Computed values

Within r2SCAN+rVV10, KBa2NpS5 (Immm) is found to have a ΔE_hull of 119 meV atom⁻¹, an E_coh per atom of 4.75 eV atom⁻¹, a crystal density of 4.18 g/cm^3 and a formation energy with SOC of -1.911 eV atom⁻¹. PbZnP2O7 (P21/c) was studied in r2SCAN, where its ΔE_hull equals 0.0 meV atom⁻¹, its E_coh per atom equals 4.99 eV atom⁻¹, its crystal density equals 5.21 g/cm^3 and its formation energy with SOC equals -2.145 eV atom⁻¹. Within r2SCAN+U, K4GdNp3O12 (C2/m) (remark: One compound that might be among its lowest competing phases, GdNp5O12 (structure by analogy, space group C2/m, with 18 atoms in its primitive cell), went uncalculated, so the energy above the hull may be too low) is found to have a ΔE_hull of 1 meV atom⁻¹. C16H48Si8 (P-1) was studied in r2SCAN+rVV10, where its ΔE_hull equals 57 meV atom⁻¹, its E_coh per atom equals 4.00 eV atom⁻¹ and its crystal density equals 1.10 g/cm^3. Cs2Pu(PO4)2 (P-3m1) was studied in r2SCAN, where its ΔE_hull equals 0.0 meV atom⁻¹, its E_coh per atom equals 5.36 eV atom⁻¹, its crystal density equals 4.40 g/cm^3 and its formation energy with SOC equals -2.747 eV atom⁻¹. Within r2SCAN, Cu[B(OH)4]Cl (P4/n) is found to have a ΔE_hull of 3 meV atom⁻¹, an E_coh per atom of 4.26 eV atom⁻¹ and a crystal density of 2.77 g/cm^3. Experiment gives it a density of 2.81 g/cm³ (bandylite). Within r2SCAN+rVV10, YCl3 (C2/m) is found to have a ΔE_hull of 29 meV atom⁻¹, an E_coh per atom of 4.75 eV atom⁻¹ and a crystal density of 2.71 g/cm^3. Measurements on YCl3 (C2/m) find a cohesive energy of 4.64 eV per atom (heats of formation) and a density of 2.67 g/cm³. La3Al2RhO9 (P-3m1) was studied in r2SCAN, where its ΔE_hull equals 43 meV atom⁻¹, its E_coh per atom equals 6.50 eV atom⁻¹ and its crystal density equals 7.03 g/cm^3. Pt(SO4)2 (C2/m) was studied in r2SCAN+rVV10, where its ΔE_hull equals 0.0 meV atom⁻¹, its E_coh per atom equals 4.26 eV atom⁻¹, its crystal density equals 4.57 g/cm^3 and its formation energy with SOC equals -1.076 eV atom⁻¹. Cd2TiO4 (Fd-3m) was studied in r2SCAN, where its ΔE_hull equals 49 meV atom⁻¹, its E_coh per atom equals 4.73 eV atom⁻¹ and its crystal density equals 6.15 g/cm^3. Gd3TaO7 (Pnma) was studied in r2SCAN, where its ΔE_hull equals 6 meV atom⁻¹, its E_coh per atom equals 7.25 eV atom⁻¹, its crystal density equals 8.42 g/cm^3 and its formation energy with SOC equals -3.624 eV atom⁻¹. Within r2SCAN+U, Mn2PuO6 (Pnnm) is found to have a ΔE_hull of 171 meV atom⁻¹, a crystal density of 6.76 g/cm^3 and a formation energy with SOC of -2.328 eV atom⁻¹. Within r2SCAN+rVV10, K2PbCu2Br6 (C2/m) is found to have a ΔE_hull of 68 meV atom⁻¹, an E_coh per atom of 3.09 eV atom⁻¹, a crystal density of 4.23 g/cm^3 and a formation energy with SOC of -1.050 eV atom⁻¹. Within r2SCAN+rVV10, NpSe4Br6 (P-1) is found to have a ΔE_hull of 0.0 meV atom⁻¹, an E_coh per atom of 3.03 eV atom⁻¹, a crystal density of 4.86 g/cm^3 and a formation energy with SOC of -0.785 eV atom⁻¹. Within r2SCAN+rVV10, RbZnNpS3 (Cmcm) is found to have a ΔE_hull of 17 meV atom⁻¹, an E_coh per atom of 4.37 eV atom⁻¹, a crystal density of 5.07 g/cm^3 and a formation energy with SOC of -1.555 eV atom⁻¹. Within r2SCAN, SrGeIrO5 (C2/c) is found to have a ΔE_hull of 57 meV atom⁻¹, an E_coh per atom of 5.25 eV atom⁻¹, a crystal density of 7.01 g/cm^3 and a formation energy with SOC of -1.892 eV atom⁻¹. Within r2SCAN, ZnRuSbO6 (P42nm) is found to have a ΔE_hull of 37 meV atom⁻¹, an E_coh per atom of 4.40 eV atom⁻¹, a crystal density of 6.42 g/cm^3 and a formation energy with SOC of -1.357 eV atom⁻¹. Within r2SCAN, CeNiGe (P63/mmc) is found to have a ΔE_hull of 0.0 meV atom⁻¹, an E_coh per atom of 4.92 eV atom⁻¹ and a crystal density of 7.80 g/cm^3. Within r2SCAN+U, ZnCoPu2O8 (Cmmm) is found to have a ΔE_hull of 70 meV atom⁻¹, a crystal density of 8.40 g/cm^3 and a formation energy with SOC of -2.407 eV atom⁻¹. Within r2SCAN+rVV10, TlAcSe2 (R-3m) is found to have a ΔE_hull of 30 meV atom⁻¹, an E_coh per atom of 4.54 eV atom⁻¹, a crystal density of 7.24 g/cm^3 and a formation energy with SOC of -1.600 eV atom⁻¹. monoclinic double perovskite Sr2SmNbO6 was studied in r2SCAN (remark: 4f levels left out), where its ΔE_hull equals 0.0 meV atom⁻¹ and its crystal density equals 5.88 g/cm^3. Within r2SCAN+rVV10, Rb8Zr6GeBr20 (Fm-3m) is found to have a ΔE_hull of 22 meV atom⁻¹, an E_coh per atom of 3.90 eV atom⁻¹ and a crystal density of 4.23 g/cm^3. Within r2SCAN+rVV10, CsRbAg2HfTe4 (P2) is found to have a ΔE_hull of 2 meV atom⁻¹, an E_coh per atom of 3.62 eV atom⁻¹, a crystal density of 5.88 g/cm^3 and a formation energy with SOC of -0.880 eV atom⁻¹. Within r2SCAN+U, Mn5O8 (C2/m) is found to have a ΔE_hull of 61 meV atom⁻¹ and a crystal density of 4.31 g/cm^3. In the lab, it shows a density of 4.85 g/cm³ (monoclinic, 293 K).